Calculated properties

According to a search for hops corrected in HSE06 (with a learned potential, which alone relaxed some or all structures), ZnMnF₆ (space group R-3) (ion: F, by: vacancy, directions: 1) (remark: here with no correction for the supercell's size) has an Em(V_F) along the lowest-barrier path (HSE06) of 1.028 eV.